Calculated properties

r2SCAN+rVV10 predicts that Ba$_6$Pt$_2$HI$_3$ (space group No. 12) has a (ρλ)_max (worst transport axis) of 59.0 ×10⁻¹⁶ Ω m².